DFT results

| Crystal | Space group | Theory | Result |
|---|---|---|---|
| CaPt4Au8 | I4/mmm, tetragonal | r²SCAN | distance to the convex hull 45 meV per atom; E_coh per atom 4.23 eV/atom; density of states at the Fermi level 0.47 per eV per atom; unenhanced Sommerfeld coefficient γ 14.3 mJ/(mol K²); density ρ 16.63 g/cc; energy of formation including the spin-orbit interaction -0.214 eV/atom |
| YNi2Cu3 | P6/mmm, hexagonal | r²SCAN | distance to the convex hull 0.0 meV per atom; E_coh per atom 4.43 eV/atom; density of states at the Fermi level 0.35 per eV per atom; unenhanced Sommerfeld coefficient γ 5.04 mJ/(mol K²); density ρ 7.91 g/cc |
| Ag3ZnGa3 | P63/m, hexagonal | r²SCAN | distance to the convex hull 96 meV per atom; E_coh per atom 2.59 eV/atom; density of states at the Fermi level 0.27 per eV per atom; unenhanced Sommerfeld coefficient γ 4.48 mJ/(mol K²); density ρ 8.49 g/cc |
| Mn2Co3Si | Cmmm | r²SCAN | distance to the convex hull 58 meV per atom; E_coh per atom 4.55 eV/atom; density of states at the Fermi level 0.41 per eV per atom; unenhanced Sommerfeld coefficient γ 5.82 mJ/(mol K²); density ρ 7.81 g/cc |
| Ta2Fe3Co | R-3m | r²SCAN | distance to the convex hull 55 meV per atom; E_coh per atom 5.85 eV/atom; density of states at the Fermi level 0.66 per eV per atom; unenhanced Sommerfeld coefficient γ 9.36 mJ/(mol K²); density ρ 12.39 g/cc; energy of formation including the spin-orbit interaction -0.086 eV/atom |
| TiTa2Rh5 | Pbam, orthorhombic | r²SCAN | distance to the convex hull 11 meV per atom; E_coh per atom 6.65 eV/atom; density of states at the Fermi level 0.72 per eV per atom; unenhanced Sommerfeld coefficient γ 13.60 mJ/(mol K²); density ρ 12.85 g/cc; energy of formation including the spin-orbit interaction -0.677 eV/atom |
| Hf2Zr2O | P4/mmm, tetragonal | r²SCAN | distance to the convex hull 55 meV per atom; E_coh per atom 6.55 eV/atom; density of states at the Fermi level 0.67 per eV per atom; unenhanced Sommerfeld coefficient γ 7.85 mJ/(mol K²); density ρ 9.98 g/cc; energy of formation including the spin-orbit interaction -1.161 eV/atom |
| La3Cu2Au3 | Cmcm, orthorhombic | r²SCAN | distance to the convex hull 31 meV per atom; E_coh per atom 4.38 eV/atom; density of states at the Fermi level 0.72 per eV per atom; unenhanced Sommerfeld coefficient γ 13.60 mJ/(mol K²); density ρ 9.95 g/cc; energy of formation including the spin-orbit interaction -0.670 eV/atom |
| Y2Co3Ni | R-3m | r²SCAN | distance to the convex hull 33 meV per atom; E_coh per atom 4.69 eV/atom; density of states at the Fermi level 0.30 per eV per atom; unenhanced Sommerfeld coefficient γ 4.26 mJ/(mol K²); density ρ 7.38 g/cc |
| AgMo6Se8 | R-3 | r²SCAN | distance to the convex hull 41 meV per atom; E_coh per atom 4.35 eV/atom; density of states at the Fermi level 0.68 per eV per atom; unenhanced Sommerfeld coefficient γ 24.0 mJ/(mol K²); density ρ 6.93 g/cc |
| Y7Ni2S2 | Imm2, orthorhombic | r²SCAN | distance to the convex hull 65 meV per atom; E_coh per atom 4.92 eV/atom; density of states at the Fermi level 0.63 per eV per atom; unenhanced Sommerfeld coefficient γ 16.4 mJ/(mol K²); density ρ 5.10 g/cc |
| Ni2RhIr | Pmm2 | r²SCAN | distance to the convex hull 52 meV per atom; E_coh per atom 5.43 eV/atom; density of states at the Fermi level 1.15 per eV per atom; unenhanced Sommerfeld coefficient γ 10.80 mJ/(mol K²); density ρ 13.79 g/cc; energy of formation including the spin-orbit interaction 0.027 eV/atom |
| La3Mg2Ge4 | C2/m | r²SCAN | distance to the convex hull 38 meV per atom; E_coh per atom 4.18 eV/atom; density of states at the Fermi level 0.28 per eV per atom; unenhanced Sommerfeld coefficient γ 5.85 mJ/(mol K²); density ρ 5.68 g/cc |
| La5CrPb3 | P-62m | r²SCAN | distance to the convex hull 135 meV per atom; E_coh per atom 4.04 eV/atom; density of states at the Fermi level 0.72 per eV per atom; unenhanced Sommerfeld coefficient γ 15.30 mJ/(mol K²); density ρ 7.76 g/cc; energy of formation including the spin-orbit interaction -0.550 eV/atom |
| Ca2Pd6As2P3 | I4/mmm | r²SCAN | distance to the convex hull 50 meV per atom; E_coh per atom 4.18 eV/atom; density of states at the Fermi level 0.40 per eV per atom; unenhanced Sommerfeld coefficient γ 12.3 mJ/(mol K²); density ρ 7.17 g/cc |
| RhZn3 | I4/mmm, tetragonal | r²SCAN | distance to the convex hull 22 meV per atom; E_coh per atom 2.83 eV/atom; density of states at the Fermi level 0.31 per eV per atom; unenhanced Sommerfeld coefficient γ 2.88 mJ/(mol K²); density ρ 9.22 g/cc |